Simulation summary

Compound	Space group	Theory	G0W0 ionization potential of the most stable surface [eV]	Surface one-shot GW electron affinity at the most stable facet [eV]
RbAlF$_4$ (0 0 1) surface	P4/mbm, tetragonal	band alignment in G0W0 (on r²SCAN's bands)	9.24	-3.18